Computed values

Ga<sub>3</sub>InIr<sub>4</sub>Sr<sub>2</sub> (space group P-4m2), iridium-193 Mössbauer spectra
functional: r²SCAN
average Mössbauer isomer shift (IS) referenced to iridium metal: 0.35 mm/s

Ge<sub>4</sub>Ir<sub>3</sub>NiY<sub>2</sub> (space group P-4m2), iridium-193 Mössbauer spectra
functional: r²SCAN
average Mössbauer isomer shift (IS) referenced to iridium metal: 0.58 mm/s

Hf<sub>2</sub>Ir<sub>3</sub>Sn<sub>2</sub> (space group R3m), iridium-193 Mössbauer spectra
functional: r²SCAN
average Mössbauer isomer shift (IS) referenced to iridium metal: 0.02 mm/s

Ir<sub>2</sub>La<sub>6</sub>RhRu (space group R3), iridium-193 Mössbauer spectra
functional: r²SCAN
average Mössbauer isomer shift (IS) referenced to iridium metal: 3.28 mm/s

Sc5Ir4In (space group P4/mmm), 193Ir Mössbauer spectrum
functional: r²SCAN
average Mössbauer isomer shift (IS) referenced to iridium metal: 1.31 mm/s

Ga<sub>2</sub>Ir<sub>3</sub>Ta (space group P4/mmm), iridium-193 Mössbauer spectra
functional: r²SCAN
average Mössbauer isomer shift (IS) referenced to iridium metal: -0.32 mm/s